According to DFT (PBEsol), monoclinic FeB$_{3}$ [P2$_{1}$/m, #11] has a G of 218 GPa and an elastic modulus of 526 GPa.
According to r2SCAN+rVV10, monoclinic In$_{2}$AlAsSe$_{3}$ [Cm, #8] (calculated at 600 K) has a median speed of the phonons responsible for heat conduction along the hardest heat-flow direction of 1.3 km s⁻¹ and a median relaxation time τ of the heat carriers in the most thermally resistive direction of 16 ps.
At the r2SCAN + spin-orbit coupling level, negative charge carriers (e⁻) in hexagonal NdCdGa [P$\bar{6}$2m, #189] (remark: The undoped crystal's own electrons and holes change the coefficient by 10 μV/K or more up to 10²¹ per cm³ at 300 K, up to 10²¹ at 600 K and up to 10²¹ at 900 K, and the second set's often at heavier doping and lower temperature too. Those values hang on the overlap, and on giving electrons and holes the same relaxation time. r2SCAN can close a real gap. In the DFT code and without spin-orbit coupling, HSE06 gives these bands no gap) shows a maximum S²σ/τ at 300 K of 1.9 ×10¹⁰ W/(m K² s), a maximum S²σ/τ at 600 K of 8.5 ×10¹⁰ W/(m K² s) and a maximum S²σ/τ at 900 K of 14 ×10¹⁰ W/(m K² s).
At the r2SCAN+U+rVV10 level, trigonal FeRhI$_{6}$ [P$\bar{3}$1m, #162] shows a calculated direct band gap of 1.03 eV and a calculated band gap in the presence of spin-orbit coupling of 0.72 eV.